Compound; Method; Remark; Volume change vs. the unreacted elements [%]; Formation enthalpy [eV/atom]; Energy with respect to the most stable combination of other phases [eV/atom]
Pd8Al21 with 8 of 16 Pd atoms replaced by Ag and 17 of 42 Al atoms by Sn; r²SCAN; it fails the test of stability; -0.11; -0.1365; 0.1499